{"compound": "ZrV₂O₆", "space_group": "Cm", "method": "HSE06, on the structure from r²SCAN+U, of the electrons alone, at long wavelengths", "optical anisotropy Δn": 0.151, "refraction index": 2.294}
{"compound": "ordered MgSe₀.₅S₀.₅", "space_group": "P4̄m2", "method": "HSE06, of the electrons alone, at long wavelengths", "optical anisotropy Δn": 0.001, "refraction index": 2.002}